Computed values

PET-OMat-S (machine-learned potential) run on SrPb2Bi [P4/mmm] finished: atomic volume = 32.7 Å3/atom
HSE06+D3 run on Er2TeS2 [Immm, No. 71] finished: atomic volume = 27.8 Å3/atom
r2SCAN meta-GGA run on Ca3Ni2Ga9 [Immm] finished: atomic volume = 17.6 Å3/atom
r2SCAN meta-GGA run on Ag2PbSiS4 [I222] finished: atomic volume = 21.9 Å3/atom